| compound | symmetry | case | method | remark | result |
|---|---|---|---|---|---|
| orthorhombic TaRh6Pt5 | Cmmm | - | r2SCAN | - | resistivity times mean free path along worst axis 9.75 ×10⁻¹⁶ Ω m² |
| tetragonal ordered InAs0.5P0.5 | I-42d | at 600 kelvin | r²SCAN+rVV10 | - | lattice thermal conductivity 13 W/(m K); isotopically pure lattice thermal conductivity 13 W/(m K); lattice thermal conductivity in 100 nm grains 4.3 W/(m K); lattice thermal diffusivity 8.5 mm²/s; isochoric heat capacity 1.52 MJ/(m³ K); heat capacity weighted anharmonic linewidth percent of frequency 1.9 |
| rhombohedral ordered Zr0.5Ti0.5N | R-3m | (0001) face, outermost layer a half layer of Zr, subsurface N | r2SCAN | - | outer atoms move out from slab middle (Zr) -0.26 Å |
| AgAuH2F8 | C2/m | - | r²SCAN+rVV10 shifted to the HSE06 gap | - | refractive index at long wavelengths 1.98; electronic permittivity 3.90; birefringence at long wavelengths 0.697; birefringence at 589 nm 3.384; onset of direct absorption at 1 per μm 1.99 eV |
| orthorhombic Ba7Al4Ge9 | Fmm2 | (131) face, outermost layer Ba, subsurface BaAlGe | r2SCAN | - | work function 2.95 eV |
| tetragonal ScGaGe2 | I4/mmm | - | r2SCAN | - | volume 17.6 Å³/atom |
| tetragonal AuSbO4 | I-4 | - | r2SCAN | - | lowest optical phonon at the zone centre (negative if imaginary) 150.2 cm⁻¹; mean lattice thermal conductivity at 300 K 9.897 W/(m K); lattice thermal conductivity across the c axis at 300 K 12.46 W/(m K); lattice thermal conductivity along the c axis at 300 K 4.772 W/(m K); mean lattice thermal conductivity at 300 K with a single isotope of each element 9.918 W/(m K) |
| double perovskite Sr2CoNbO6 | Fm-3m | electrons in the conduction band | r²SCAN+U+SOC | - | highest power factor over relaxation time (300 K) 39 ×10¹⁰ W/(m K² s); highest power factor over relaxation time (600 K) 69 ×10¹⁰ W/(m K² s); highest power factor over relaxation time (900 K) 94 ×10¹⁰ W/(m K² s) |
| Ti2InB2 | Cmmm | - | r2SCAN | - | calculated band gap 0.00 eV |
| monoclinic RbLiF3 | P21/c | - | r²SCAN+SOC | - | valence spin splitting 0.00 meV; valence spin splitting coefficient α 0.00 eV Å; conduction spin splitting 0.00 meV; conduction spin splitting coefficient α 0.00 eV Å |
| tetragonal Ni5SnTe2 | I4/mmm | - | HSE06 | - | sizes of the largest moments within atomic spheres (Ni) 0.52 μB |
| tetragonal InGe2NbO8 | I-4m2 | - | r2SCAN | - | powder d 2.24 pm/V; largest d with pump and harmonic polarised alike 3.06 pm/V; Miller ratio 0.050 pm/V |
| NbMoS4 | P-6m2 | - | Meep, on r²SCAN | - | wire-grid extinction ratio at 365 nm 27.3 dB; wire-grid transmittance at 365 nm 66 % |
| monoclinic Nb2P4O15 | P21 | N-for-O substitution, position 2a, x/a = 0.48, y/b = 0.77, z/c = 0.72 | r²SCAN with HSE06 band edges | - | transition level above valence band (+2/+1) 1.54 eV; transition level below conduction band (+2/+1) 3.80 eV; transition level above valence band (+1/-1) 2.66 eV; transition level below conduction band (+1/-1) 2.68 eV |
| amorphous Ge35S50Te15 | - | - | r²SCAN+rVV10 | a learned potential made the glass; its conductivities tend to be high | Cahill-Pohl minimum thermal conductivity at 300 K 0.33 W/(m K); Cahill-Pohl minimum thermal conductivity at high temperature 0.34 W/(m K); longitudinal speed of sound 2.67 km/s; transverse speed of sound 1.52 km/s |
| PdAu2In | I-4m2 | (100) surface, 4.1 Å film | r2SCAN | - | work function 4.73 eV |
| monoclinic C5H4MgN2O5 | P21 | - | r²SCAN+rVV10 | - | elastic constant (C11) 111 GPa; elastic constant (C12) 32.2 GPa; elastic constant (C13) 23.1 GPa; elastic constant (C22) 48.7 GPa; elastic constant (C23) 33.4 GPa; elastic constant (C33) 39.8 GPa |
| tetragonal CuAgAu2 | P4/mmm | - | r2SCAN | - | permittivity at 633 nm (ε1) -11; permittivity at 633 nm (ε2) 4.5 |
| CsNpF6 | R-3 | 237Np Mössbauer spectrum | r2SCAN | - | isomer shift against NpAl2 (Np) -39 mm/s |
| hexagonal Y3IrPt2Zn3 | P-62m | - | r2SCAN | - | permittivity at 633 nm (ε1) -8.2; permittivity at 633 nm (ε2) 14 |
| monoclinic BiGaIr2S6 | P21/m | Bi on the Ir site, 2e position (0.46, 0.25, 0.35), grown under conditions most conducive to this defect | r²SCAN with HSE06 band edges | further charges may be stable | formation energy with Fermi level at valence band top (charge +2) 0.43 eV; formation energy with Fermi level at valence band top (charge +1) 0.80 eV; formation energy with Fermi level at valence band top (charge 0) 1.44 eV |
| rhombohedral Bi3InO6 | R-3 | electrons in the conduction band | r²SCAN+SOC | - | highest power factor over relaxation time (300 K) 6.4 ×10¹⁰ W/(m K² s); highest power factor over relaxation time (600 K) 15 ×10¹⁰ W/(m K² s); highest power factor over relaxation time (900 K) 21 ×10¹⁰ W/(m K² s) |
| tetragonal BaCoBr4 | I41/amd | - | r²SCAN+U+rVV10 | - | mean Bader basin volume (Ba) 27.1 Å³; mean Bader basin volume (Co) 14.1 Å³; mean Bader basin volume (Br) 41.6 Å³ |
| tetragonal ordered Mg0.8Cd0.2S | I-4m2 | N-for-S substitution, defect at 4f (0, 0.5, 0.65), synthesis conditions under which it forms most readily | r²SCAN with HSE06 band edges | further charges may be stable | formation energy with Fermi level at valence band top (charge +3) 2.14 eV; formation energy with Fermi level at valence band top (charge +2) 2.26 eV; formation energy with Fermi level at valence band top (charge +1) 2.79 eV; formation energy with Fermi level at valence band top (charge 0) 3.28 eV; formation energy with Fermi level at valence band top (charge -1) 4.36 eV |